Calculated properties

| crystal | symmetry | theory | unit cell volume (hexagonal axes) [Å³] | number of formula units Z | volume per atom [Å³] |
|---|---|---|---|---|---|
| Cs2Ba2Au7Sn2 | R-3m | PBE | 1230 | 3 | 31.53 |